Calculated properties

Formula  Symmetry  Method  Result
Hf2Se3  C2/m  DFT (r2SCAN)  conventional cell volume 450.7 Å³; number of atoms in the cell 20
AsGa2Sb  Pmm2  MACE-MPA-0 (machine-learned potential)  conventional cell volume 320.0 Å³; number of formula units Z 3
wolframite-type O4ScTa  -  DFT (PBEsol)  conventional cell volume 138.5 Å³; number of formula units Z 2; volume per atom 11.54 Å³
C2Ho2Te  C2/m  hybrid DFT (HSE06)  conventional cell volume (10 atoms) 193.2 Å³
ordered Zn0.2Cd0.8Se  I-4  DFT (PBEsol)  conventional cell volume 538.8 Å³; number of atoms in the cell 20
AuCu2Hf3In3Pd3  Imm2  DFT (r2SCAN)  conventional cell volume 416.1 Å³; number of formula units Z 2
CaLiN2Sc  Cmc21  r²SCAN+rVV10  conventional cell volume (20 atoms) 264.0 Å³
Pd  Fm-3m  DFT (PBE)  conventional cell volume (4 atoms) 61.90 Å³
Bi2SeTe2  P21/m  DFT-LDA  conventional cell volume 318.5 Å³; number of formula units Z 2
TiZr2Cu  P4mm  DFT (r2SCAN)  conventional cell volume (4 atoms) 74.73 Å³
Ru2SnU2  P4/mbm  DFT (r2SCAN)  conventional cell volume 202.0 Å³; number of formula units Z 2
Cd6SeTe5  P3m1  r²SCAN0  conventional cell volume (12 atoms) 404.6 Å³
GaO3Sn  P-31m  SevenNet-0 (machine-learned potential)  conventional cell volume (Z = 2) 153.3 Å³
Al2In3N6Sc  P31m  DFT-LDA  conventional cell volume 157.0 Å³; number of atoms in the cell 12
ordered MgS0.5Te0.5  P3m1  DFT-LDA  conventional cell volume (8 atoms) 213.4 Å³
GaNi3  R-3m  PET-OMat-S (machine-learned potential)  conventional cell volume (hexagonal axes) 410.8 Å³; number of atoms in the cell 36